formula, space group, theory, remark, result
Na2Be2AsP, C2/m, r2SCAN, -, conventional cell volume (24 atoms) 428.5 Å³
Ba3CaGe2O8, P-3m1, MACE-MPA-0 (machine-learned potential), -, conventional cell volume (14 atoms) 234.4 Å³
Cu2HgIn2Se5, Cm, r2SCAN, -, conventional cell volume 510.4 Å³; number of atoms in the cell 20
Pb3S2Se, Immm, PBEsol, -, conventional cell volume 318.0 Å³; number of atoms in the cell 12
Sb6Se2Te7, C2/m, rev-vdW-DF2, -, conventional cell volume 947.3 Å³; number of formula units Z 2; volume per atom 31.58 Å³
RhPt5, P4/mmm, PET-OMat-S (machine-learned potential), -, conventional cell volume 92.11 Å³; number of atoms in the cell 6; volume per atom 15.35 Å³
LuB4, P4/mbm, r2SCAN, -, conventional cell volume (Z = 4) 195.0 Å³; volume per atom 9.750 Å³
cubic lithium iodide, -, PBEsol+D3(BJ), -, conventional cell volume 193.7 Å³; number of atoms in the cell 8; volume per atom 24.21 Å³
Cd4STe2Se, Pmm2, RPBE, -, conventional cell volume (8 atoms) 267.3 Å³; volume per atom 33.41 Å³
Pb2TiRuO6, P4/mmm, PBE, -, conventional cell volume 124.8 Å³; number of atoms in the cell 10
Ta2Nb2VC5, Imm2, PBE, -, conventional cell volume (20 atoms) 217.3 Å³
Ag2TiBr6, R3, r2SCAN+rVV10, -, conventional cell volume (hexagonal axes) 719.3 Å³; number of formula units Z 3; volume per atom 26.64 Å³
Ba4SbTe2I, Fmmm, PET-OMat-S (machine-learned potential), -, conventional cell volume (Z = 4) 1449 Å³; volume per atom 45.29 Å³
MgCdGa7, Imm2, r2SCAN, -, conventional cell volume 331.9 Å³; number of atoms in the cell 18
ZrNiCuSi2, I-4m2, r2SCAN, -, conventional cell volume 138.6 Å³; number of atoms in the cell 10
Y11WF36, P1, r2SCAN, -, conventional cell volume (Z = 1) 551.5 Å³
BiNbO4, Cmc21, r2SCAN, -, conventional cell volume (Z = 4) 333.1 Å³; volume per atom 13.88 Å³
Dy2Cd3, Cmcm, r2SCAN, -, conventional cell volume 500.4 Å³; number of formula units Z 4
Fe7Al, Fm-3m, PET-OMat-S (machine-learned potential), -, conventional cell volume (32 atoms) 381.0 Å³
Fe3Pd8, C2/m, EAM (force field), -, conventional cell volume (22 atoms) 306.6 Å³
ZrPtAl, P-62m, PET-OMAD-S (machine-learned potential), -, conventional cell volume (Z = 3) 157.0 Å³
TmZnSn, P63/mmc, r2SCAN, "doubtful: the cells may be in different spin or electronic states, so their differences needn't come from the stated change", conventional cell volume (Z = 2) 138.1 Å³
NiTi(PO4)2, P2_1/m, r2SCAN+U, -, conventional cell volume 274.1 Å³; number of atoms in the cell 24
Y2ScIrGa3Ge2, Amm2, HSE06, -, conventional cell volume 338.7 Å³; number of formula units Z 2; volume per atom 18.82 Å³
Cs2SnI3Br, I4mm, PBEsol, -, conventional cell volume 692.5 Å³; number of formula units Z 2; volume per atom 49.47 Å³
bilayer Ruddlesden–Popper LNO327, Cmcm, r2SCAN+U, -, conventional cell volume (48 atoms) 608.2 Å³
InAlAsSb, P3m1, PET-OMAD-S (machine-learned potential), -, conventional cell volume (4 atoms) 114.4 Å³
tetradymite-type Bi2Se2Te, -, rev-vdW-DF2, -, conventional cell volume (hexagonal axes) 461.6 Å³; number of atoms in the cell 15
CsInSe2, C2/c, PBE, -, conventional cell volume (16 atoms) 654.1 Å³
fluorite-type tin(IV) oxide, -, PBEsol+D3(BJ), -, conventional cell volume (Z = 4) 128.8 Å³
V3CrB8, P6/mmm, MACE-MPA-0 (machine-learned potential), -, conventional cell volume (Z = 1) 92.73 Å³; volume per atom 7.728 Å³
Pt3Cu2, R-3m, r2SCAN, -, conventional cell volume (hexagonal axes) 209.4 Å³; number of formula units Z 3